Calculated properties

## Ca2Ag4ZnGa3 [P-4m2]
DFT (r2SCAN) results
cell volume V: 204.2 Å³
number of formula units Z: 1

## NbNi2 [Cmcm]
DFT (PBEsol) results
cell volume V: 153.4 Å³
number of atoms in the cell: 12

## TaNb3Se3S3 [Pm]
hybrid DFT (HSE06) results
cell volume V: 190.3 Å³
number of atoms in the cell: 10

## TiO2 (titanium dioxide) [P3221]
SevenNet-l3i5 (machine-learned potential) results
cell volume V: 181.9 Å³
number of atoms in the cell: 9

## BiInO3 (bismuth indate) [Pnma]
DFT (PBEsol) results
cell volume V (20 atoms): 273.2 Å³

## La2NiPtPd4B [I4mm]
DFT (PBEsol) results
cell volume V (Z = 2): 296.7 Å³
volume per atom: 16.48 Å³

## Ta3SnO8 [P2]
DFT (r2SCAN) results
cell volume V (12 atoms): 153.7 Å³

## calcite-type cobalt carbonate
PET-OMat-S (machine-learned potential) results
cell volume V (hexagonal axes): 290.5 Å³
number of formula units Z: 6

## MnCo3Fe6Ni6 [I4mm]
MACE-MPA-0 (machine-learned potential) results
cell volume V: 365.3 Å³
number of atoms in the cell: 32

## thortveitite-type zinc pyrovanadate
DFT (r2SCAN) results
cell volume V (Z = 2): 266.4 Å³

## RbAg2AuSe2 [C2/m]
r2SCAN+D3(BJ)-ATM results
cell volume V: 350.8 Å³
number of atoms in the cell: 12

## BaCu2P4 [Fddd]
DFT (r2SCAN) results
cell volume V (56 atoms): 1177 Å³

## HgZnO2 [I-4m2]
r2SCAN+rVV10 results
cell volume V (8 atoms): 128.2 Å³
volume per atom: 16.03 Å³

## K2NiF4-type Sr2HfO4
MACE-MPA-0 (machine-learned potential) results
cell volume V (Z = 2): 217.3 Å³

## ZnIn2SnN4 [I-4]
HISS results
cell volume V (Z = 2): 226.2 Å³
volume per atom: 14.14 Å³

## MgSe (magnesium selenide) [P4/nmm]
MACE-MPA-0+D3(BJ) (machine-learned potential) results
remark: doubtful: it relaxed to a cell whose proportions differ from the given one's by over 8%
cell volume V: 89.45 Å³
number of atoms in the cell: 4

## In2HfGeO7 [Cm]
PET-OMat-S (machine-learned potential) results
cell volume V (Z = 2): 319.9 Å³

## PbMg2IBr5 [Pm]
PET-OMat-S+D3(BJ) (machine-learned potential) results
cell volume V (Z = 2): 546.1 Å³

## Ni3Sn-type lanthanum trialuminide
PBE+D3 results
cell volume V (8 atoms): 171.9 Å³

## Mg2Zr3O8 [C2/m]
DFT (r2SCAN) results
cell volume V (26 atoms): 336.4 Å³

## ZrPdPtGe2 [I-4m2]
DFT (r2SCAN) results
cell volume V (10 atoms): 171.5 Å³

## BiSb5Te5Se [P3m1]
PBE+D3(BJ) results
cell volume V (12 atoms): 368.8 Å³

## MoPdGa [P-6m2]
DFT (PBEsol) results
cell volume V: 44.06 Å³
number of formula units Z: 1
volume per atom: 14.69 Å³

## Ba14SrPt [Amm2]
DFT (r2SCAN) results
cell volume V: 1948 Å³
number of atoms in the cell: 32